DFT results

formula  space group  case  functional  remark  result
Nb3Mo  Immm  -  DFT (LDA)  -  lowest optical-branch frequency at the BZ center (negative for an imaginary mode) 172.9 cm-1
Cs<sub>2</sub>Ga<sub>6</sub>Ge<sub>3</sub>S<sub>14</sub>  P-3m1, no. 164  -  r2SCAN+rVV10  -  5p orbital population per Cs atom (occupied states) 6.0; normalized first moment of the occupied Cs 5p projected density of states about the VBM -8.08 eV; 4s orbital population per Ga atom (occupied states) 1.0; normalized first moment of the occupied Ga 4s projected density of states about the VBM -8.13 eV; 4p orbital population per Ga atom (occupied states) 1.7; 4s orbital population per Ge atom (occupied states) 1.5
Mg<sub>2</sub>Pt<sub>5</sub>Sn  Pbam, no. 55  -  DFT-r2SCAN  -  reflectivity (450 nm) 61 %; reflectivity (550 nm) 68 %; reflectivity (633 nm) 70 %; reflectivity (650 nm) 70 %
B<sub>4</sub>NP<sub>2</sub>As  Pm, no. 6  -  DFT-PBEsol  doubtful: the result may have an error that comes from the set-up or the analysis  average distance from the B site to the atoms in its nearest-neighbour shell 1.864 Å
Sc<sub>4</sub>Hf<sub>3</sub>TiN<sub>8</sub>  R-3m, no. 166  -  DFT-r2SCAN  -  E<sub>f</sub> -2.10 eV per atom
K<sub>3</sub>AgZn<sub>2</sub>Se<sub>4</sub>  Cm, no. 8  -  DFT-PBEsol  -  lowest optical-branch frequency at the BZ center (negative for an imaginary mode) 38.02 cm-1; mean electronic dielectric constant ε<sub>∞</sub> 5.678; isotropically averaged refractive index n(λ → ∞) 2.383
CsPuSF2  Cmcm  -  DFT-r2SCAN  -  3p orbital population per S atom (occupied states) 4.6; DOS-weighted average of E − E<sub>F</sub> over occupied S 3p states -3.30 eV; 2p orbital population per F atom (occupied states) 5.6; DOS-weighted average of E − E<sub>F</sub> over occupied F 2p states -5.61 eV
LaMnC<sub>2</sub>  P4<sub>1</sub>, no. 76  -  PET-OMat-S (machine-learned potential)  -  mean atomic volume 14.1 Å3/atom
TaPdZn<sub>2</sub>  P4/mmm, no. 123  -  DFT-r2SCAN  -  Bader volume averaged over Ta sites 16.9 Å3; Bader volume averaged over Pd sites 16.6 Å3; Bader volume averaged over Zn sites 12.9 Å3
Sr<sub>2</sub>Pt<sub>3</sub>AuGa<sub>4</sub>  P-4m2, no. 115  +2% biaxial strain in the (001) plane  DFT-r2SCAN  -  N(E) within ~0.2 eV of E<sub>F</sub> 0.450 states/eV per atom; ΔE vs. the undeformed cell 2.908 meV per atom; average in-plane stress (tensile positive) 1.189 GPa
Ag<sub>2</sub>TiTe<sub>3</sub>  C2/m, no. 12  -  r2SCAN+rVV10 shifted to the HSE06 gap  -  index of refraction for b-polarized light (589 nm) 3.16; n(589 nm) at 21° from c 3.82; index of refraction at 20° to the a-axis for a wavelength of 589 nm 4.44
huntite-type TmAl<sub>3</sub>(BO<sub>3</sub>)<sub>4</sub>  -  conduction-band electrons  r2SCAN + SOC  -  thermopower at 600 K for a doping level of 1e+18 cm⁻³ -759 μV/K; thermopower at 600 K for a doping level of 1e+19 cm⁻³ -560 μV/K; thermopower at 600 K for a doping level of 1e+20 cm⁻³ -362 μV/K; thermopower at 600 K for a doping level of 1e+21 cm⁻³ -164 μV/K
Na4SnS4  P-421c  at 300 K  DFT-r2SCAN  -  lattice thermal conductivity 1.1 W m⁻¹ K⁻¹; isotopically pure lattice thermal conductivity 1.1 W m⁻¹ K⁻¹; lattice thermal conductivity including grain-boundary scattering (100 nm grains) 0.93 W m⁻¹ K⁻¹; lattice component of thermal diffusivity 0.66 mm²/s; ρc_v 1.63 MJ/(m³ K); heat-capacity-weighted anharmonic linewidth-to-frequency ratio in percent 4.2
TaSn  P2<sub>1</sub>3, no. 198  -  DFT-PBEsol  -  total EPC strength λ 0.355; mean free path of electrons at 300 K 6.635 nm
Cu<sub>2</sub>CrSiS<sub>4</sub>  I-42m, no. 121  -  r2SCAN shifted to the HSE06 gap  -  refractive index extrapolated to infinite wavelength 2.71; high-frequency dielectric constant 7.32; RI at 589 nm 2.71; Δn(λ → ∞) 0.095; birefringence at a wavelength of 589 nm 0.921; threshold energy for direct absorption of 1 per micrometer 1.68 eV
BaSr<sub>2</sub>Fe<sub>2</sub>O<sub>6</sub>  I4/mmm, no. 139  -  r2SCAN+U  -  maximum spin moment within an atomic sphere 3.70 μ_B
K4In4As3P  P1  -  DFT-PBEsol  doubtful: it relaxed to a cell whose proportions differ from the given one's by over 8%  electron effective mass 0.17 mₑ
Cd<sub>3</sub>Se<sub>2</sub>S  Cmc2<sub>1</sub>, no. 36  -  strained cells' stresses (r2SCAN+rVV10)  -  longitudinal modulus used as AMSET input 76 GPa
Hf<sub>3</sub>Co<sub>4</sub>Zn  R-3m, no. 166  -  DFT-r2SCAN  -  plasma frequency ω<sub>p</sub> 3.57 eV; rms band velocity at the Fermi level 4.63 ×10⁵ m/s; resistivity–mean free path product (ρλ) 18.8 ×10⁻¹⁶ Ω m²; minimum plasma frequency 3.56 eV; plasma frequency along the direction where it is highest 3.58 eV; product of bulk resistivity and mean free path (ρ<sub>0λ</sub>) along the optimal axis 18.7 ×10⁻¹⁶ Ω m²
Ru(0001) on LaScO3(001) (orthorhombic perovskite structure)  -  -  r2SCAN+rVV10  this method failed a lab check: a work of adhesion's change between two substrates  work of separation 1.74 J/m^2; effective work of adhesion min(W<sub>sep</sub>, 2γ_metal) 1.74 J/m^2; wetting angle 118 °
cristobalite-type BAsO<sub>4</sub>  I-4, no. 82  (112) facet, O termination above 2 O, from the bulk band edges  DFT-r2SCAN  -  E<sub>vac</sub> − E<sub>CBM</sub> 4.67 eV
Pd<sub>3</sub>InSb<sub>2</sub>  P2<sub>1</sub>/m, no. 11  -  DFT-r2SCAN  -  density of states at the Fermi energy 0.32 per eV per atom
CoZnSb<sub>6</sub>  C2/m, no. 12  -  r2SCAN+rVV10  -  Co–Sb nearest-neighbor distance 2.52 Å; Zn–Sb nearest-neighbor distance 2.69 Å
CoNb2(P2O7)3  P21/c  -  r2SCAN+U  -  energy separation between the spin-up and spin-down valence band maxima 0.67 eV; spin splitting between the conduction band edges 0.02 eV